Calculated properties

r2SCAN+D4 gives C2H4N3S2Br (P-1) a volume of 13.9 Å3/atom.

r²SCAN gives cubic Sn7Ru3 (Im-3m, no. 229) a mass per unit volume of 9.08 g cm⁻³, a ΔE vs. competing phases of -53 meV/atom, a cohesive energy (E_coh) of 4.34 eV per atom and a total DOS at the Fermi energy of 0.42 per eV per atom.

r²SCAN gives trigonal Sn6Au3Pt (P3m1, no. 156) a net magnetic moment μ of 0.00 μB/atom.

r2SCAN+U gives rhombohedral Mn2CaSrO4 (R-3m, no. 166) a mass per unit volume of 4.80 g cm⁻³ and a ΔE vs. competing phases of 72 meV/atom.